Compound; Space group; Theory; Result
Mg3CdSe4; Cm; r2SCAN; "unit-cell volume 429.7 Å³; number of formula units Z 2"
RbCuPuCl5; C2/c; r2SCAN+rVV10; "unit-cell volume 942.7 Å³; number of atoms in the cell 32; volume per atom 29.46 Å³"
Ba3Sr3La2In8; I4/mmm; r2SCAN; "unit-cell volume 1113 Å³; number of formula units Z 2; volume per atom 34.79 Å³"
FeAl (iron monoaluminide); Pm-3m; SevenNet-l3i5 (machine-learned potential); unit-cell volume (2 atoms) 23.66 Å³
MoO(OH); R3m; r2SCAN+U; "unit-cell volume (hexagonal axes) 125.9 Å³; number of formula units Z 3; volume per atom 10.49 Å³"
KLi2MnF6; P2/m; r2SCAN+U; "unit-cell volume 251.6 Å³; number of formula units Z 2"
Y7Ir2Se2; Imm2; r2SCAN; "unit-cell volume (22 atoms) 552.9 Å³; volume per atom 25.13 Å³"
BaW16O42(P2O7)2; C2/m; r2SCAN+U; "unit-cell volume 2104 Å³; number of formula units Z 2"
HfVTi2O8; Cmm2; PBEsol; "unit-cell volume 256.5 Å³; number of formula units Z 2; volume per atom 10.69 Å³"
thenardite-type disilver sulfate; -; r2SCAN; unit-cell volume (Z = 8) 766.6 Å³
ordered In0.6Al0.4P0.2Sb0.8; R3m; optB88-vdW; "unit-cell volume (hexagonal axes) 948.5 Å³; number of atoms in the cell 30"
Zn2MoO4(TeO3); P21; r2SCAN; unit-cell volume (22 atoms) 312.0 Å³